We ran DFT (r2SCAN) on Au3NiMg4 (space group #123) and found that its E_above_hull is 40 meV per atom, its cohesive energy of the solid is 3.19 eV atom⁻¹, its D(E_F) is 0.32 per eV per atom, its γ_band is 6.00 mJ/(mol K²), its ρ_calc is 9.36 g/cm3 and its formation energy E_f calculated with spin–orbit coupling (SOC) is -0.477 eV atom⁻¹.
When MgZrSn (space group P4/nmm) is calculated with DFT (r2SCAN), the E_above_hull is 77 meV per atom, the cohesive energy of the solid is 3.92 eV atom⁻¹, the D(E_F) is 0.42 per eV per atom, the γ_band is 2.94 mJ/(mol K²), the ρ_calc is 5.84 g/cm3 and the formation energy E_f calculated with spin–orbit coupling (SOC) is -0.367 eV atom⁻¹.
When Au2Pd4Ti3 (space group #2) is calculated with DFT (r2SCAN), the E_above_hull is 58 meV per atom, the cohesive energy of the solid is 4.73 eV atom⁻¹, the D(E_F) is 0.52 per eV per atom, the γ_band is 11.07 mJ/(mol K²), the ρ_calc is 11.38 g/cm3 and the formation energy E_f calculated with spin–orbit coupling (SOC) is -0.596 eV atom⁻¹.
When Co4HfGe6 (space group #121) is calculated with DFT (r2SCAN), the E_above_hull is 80 meV per atom, the cohesive energy of the solid is 4.57 eV atom⁻¹, the D(E_F) is 0.51 per eV per atom, the γ_band is 13.2 mJ/(mol K²), the ρ_calc is 8.77 g/cm3 and the formation energy E_f calculated with spin–orbit coupling (SOC) is -0.158 eV atom⁻¹.